## TlPS2Se2 (P1), same cell size and shape as InPS2Se2
r2SCAN results
nearest-neighbor distance averaged over all atoms: 2.191 Å
average Tl-site bond length (4 nearest neighbors): 2.642 Å

## Ta3PtN (Pmmm)
PBEsol results
bulk modulus: 256 GPa

## YVO4(100) on an In5Cl9(10-11) substrate
r2SCAN+rVV10 results
ideal work of separation (W_sep): 0.303 J/m²
minimum interfacial distance: 2.52 Å
interfacial dipole energy: -0.779 eV

## CaYS2 (R-3m)
r2SCAN results
plasma frequency: 4.7 eV
Fermi velocity v_F (rms): 0.75 ×10⁶ m/s
logarithmic average phonon frequency ω_log: 20 meV
coupling-weighted RMS phonon energy: 23 meV
λ⟨ω²⟩: 170 meV²
λ-weighted median phonon energy: 19 meV

## AgGaGeS4 (I-4), Pr on Ag's site, in the growth that favours it most
r2SCAN with HSE06 band edges results
E_form at the VBM (q = -4): 14.01 eV

## Zr4PtAg (P4/mmm), neutral point defect Zr_Ag, 24-atom supercell, elemental reference states
MACE-MPA-0 (machine-learned potential) results
ΔE_f: 0.69 eV

## lambda-WFe2
r2SCAN results
formation energy: 0.13 eV per atom

## SrCa2P (R-3m)
r2SCAN+rVV10 results
L* (CIELAB colour): 57
CIELAB red-green coordinate a*: 7
b*: 3
chroma (C*_ab): 8

## La5ZnSe4 (I4/m)
r2SCAN+rVV10 results
per-atom electron population of the occupied La(5d) states: 2.2
DOS-weighted average of E − E_F over occupied La 5d states: -2.53 eV
per-atom electron population of the occupied La(4f) states: 0.2
DOS-weighted average of E − E_F over occupied La 4f states: -2.30 eV
per-atom electron population of the occupied Zn(3d) states: 9.9
DOS-weighted average of E − E_F over occupied Zn 3d states: -7.06 eV

## WCoP (P-62m)
r2SCAN results
interband ε_2 at 3 eV: 18
interband ε_2 at 5 eV: 12

## Sr4As2O(110) on a TiO2(110) [P4_2/mnm] substrate
r2SCAN+rVV10 results
ideal work of separation (W_sep): 0.860 J/m²
minimum interfacial distance: 2.49 Å
interfacial dipole energy: -2.68 eV

## SrPdAuAl2 (P4/nmm)
r2SCAN results
L* (CIELAB colour): 88
CIELAB red-green coordinate a*: -2
b*: 5
chroma (C*_ab): 5